Simulation summary

According to r2SCAN + spin-orbit coupling, free holes in BaYAuTeSe2 [Cmcm] (remark: The undoped crystal's own electrons and holes change the coefficient by 10 μV/K or more up to 10¹⁸ per cm³ at 900 K, and the second set's often at heavier doping and lower temperature too. Those values hang on the gap, and on giving electrons and holes the same relaxation time. r2SCAN usually makes a gap too narrow. HSE06 gives these bands a gap of 1.43 eV) has a S (900 K, doping 1e+18 cm⁻³) of 589 μV/K, a S (900 K, doping 1e+19 cm⁻³) of 416 μV/K, a S (900 K, doping 1e+20 cm⁻³) of 224 μV/K and a S (900 K, doping 1e+21 cm⁻³) of 79 μV/K.